DFT results

At the SOGGA level, a (110)-oriented tetragonal HfZr2Zn3 surface (space group No. 123) (d_slab = 4.6 Å) (remark: doubtful: it includes the strain energy of another functional's geometry) shows a surface energy γ of 2.03 J/m^2.
According to GGA-PBEsol, a (001)-oriented orthorhombic Co5Pt6Ni surface (space group No. 71) (d_slab = 11.3 Å) has a surface energy γ of 2.60 J/m^2.
At the GGA-PBEsol level, a (010)-oriented orthorhombic CaLaGe3 surface (space group No. 63) shows a surface energy γ of 0.53 J/m^2.
At the r²SCAN level, a (01-12)-oriented trigonal VMo2 surface (space group No. 164) shows a surface energy γ of 3.30 J/m^2.
According to r²SCAN+rVV10, a (102)-oriented tetragonal MgBeTe2 surface (space group No. 122) has a surface energy γ of 0.48 J/m^2.
At the r²SCAN level, a (011)-oriented orthorhombic Ti5GeSi2 surface (space group No. 63) shows a surface energy γ of 2.10 J/m^2.
At the HISS level, a (101)-oriented gamma-SrRh2As2 surface (d_slab = 15.2 Å) (remark: doubtful: it includes the strain energy of another functional's geometry) shows a surface energy γ of 0.76 J/m^2.
At the r²SCAN+U level, a (11-20)-oriented double perovskite La2CoFeO6 surface (space group No. 148) (top layer 2 O, then O) shows a surface energy γ of 1.30 J/m^2.
According to r²SCAN+rVV10, the (010) surface of CuAuAs2Te2 (space group P21/c) has a surface energy γ of 0.43 J/m^2.
According to r²SCAN, the (210) surface of ZrTiVCrGe2 (space group P21/m) has a surface energy γ of 1.76 J/m^2.
According to r²SCAN, the (110) surface of Y3GaC (space group Pm-3m) (ending in half a plane of Y over YGaC) has a surface energy γ of 1.27 J/m^2.
At the r²SCAN level, a (110)-oriented orthorhombic La3Ni3Si7 surface (space group No. 38) (non-spin-polarized) shows a surface energy γ of 1.35 J/m^2.